AuAgZr (space group Imm2) by r²SCAN -> reflectance at 450 nm 50 %, reflectance at 550 nm 55 %, reflectance at 633 nm 53 %, reflectance at 650 nm 53 %
CaMg7Zn5 (space group Imm2) by r²SCAN -> reflectance at 450 nm 79 %, reflectance at 550 nm 80 %, reflectance at 633 nm 79 %, reflectance at 650 nm 79 %
GaNi6Ti (space group P4/mmm) by r²SCAN -> reflectance at 450 nm 61 %, reflectance at 550 nm 64 %, reflectance at 633 nm 71 %, reflectance at 650 nm 72 %
PaHBr2 (space group P63/mmc) by r2SCAN+rVV10 -> reflectance at 450 nm 12 %, reflectance at 550 nm 8 %, reflectance at 633 nm 8 %, reflectance at 650 nm 9 %